DFT results

According to G0W0@r2SCAN, rhombohedral Ba2PI (R-3m, rhombohedral) has a least direct gap by G0W0 from r2SCAN of 2.36 eV and an excess of the least direct gap over the band gap by G0W0 from r2SCAN of 0.00 eV. According to r2SCAN, monoclinic LaFeGa (C2/m, monoclinic) has a volume of 22 Å³ per atom. At the HSE06 level, a Si substitutional on Ga in CuAu-ordered Ga0.5Al0.5N (P-4m2, tetragonal) shows a transition level above valence band (+1/0) of 4.12 eV and a transition level below conduction band (+1/0) of 0.05 eV. According to r2SCAN+rVV10, monoclinic Rb2SnS3 (C2/m, monoclinic) has a distance to the next valence band of 0.00 eV. At the LDA level, RbCaSbCl6 (P312) (remark: doubtful: it relaxed to a cell whose proportions differ from the given one's by over 8%) shows a volume of 30 Å³ per atom. At the r2SCAN level, tetragonal TaNb2Mn (P4/mmm, tetragonal) shows a mean Bader basin volume (Ta) of 18.2 Å³, a mean Bader basin volume (Nb) of 16.9 Å³ and a mean Bader basin volume (Mn) of 15.3 Å³. At the r2SCAN level, orthorhombic Ce2PdS4 (Fdd2, orthorhombic) shows an electron mass (along a) of 16 m_e, an electron mass (along c) of 24 m_e and an electron mass (along b) of 30 m_e. At the r2SCAN shifted to the HSE06 gap level, tetragonal potassium azide shows a refractive index at 589 nm (across c) of 1.91 and a refractive index at 589 nm (along c) of 1.46. According to r2SCAN+rVV10, TaV2Se6 (C2/m) has an electrons per atom (filled shells, Ta 5d) of 3.7, an electrons per atom (filled shells, V 3d) of 3.8, a band centre from the Fermi level (filled shells, V 3d) of -2.15 eV, an electrons per atom (filled shells, Se 4p) of 4.4 and a band centre from the Fermi level (filled shells, Se 4p) of -3.15 eV. According to r2SCAN, Sc6NS2 (P21/c) has an absorption of a small sphere in water (400 to 700 nm) of 23 μm²/μm³ and an absorption of a small sphere in water (700 to 1350 nm) of 7.5 μm²/μm³. At the r2SCAN level, orthorhombic CaGe2O5 (absolute temperature 300 K) shows a cubic forces at classical thermal displacements percent of harmonic of 13, a four phonon percent of heat carrying phonons scattering of 3 and a tunnelling percent of conductivity of 6. At the PET-OMat-S (machine-learned potential) level, hexagonal Sc3NiGa3Si2 (P-62m, hexagonal) shows a bulk modulus of 96 GPa. At the r2SCAN with HSE06 band edges level, a Li substitutional on Sr in orthorhombic SrAgAsO4 (Cmcm, orthorhombic) (remark: further charges may be stable) shows a transition level above valence band (0/-1) of 1.31 eV and a transition level below conduction band (0/-1) of 1.81 eV. According to r2SCAN+U, BaV4O9 (P2/c) (at 300 K) has a lattice thermal conductivity (a) of 2.3 W/(m K), a lattice thermal conductivity (b) of 4.5 W/(m K) and a lattice thermal conductivity (c) of 4.4 W/(m K). At the r2SCAN level, cubic YNi4In(110) (F-43m, cubic) (top layer YNi2In, then 2 Ni) shows a work function of 3.6 eV. According to HSE06+SOC, the GaN–Ga0.4375Al0.5625N heterointerface, strained to GaN (10−10) (remark: this method failed a lab check: barrier for holes) has a hole barrier from the first layer into the second of 0.341 eV.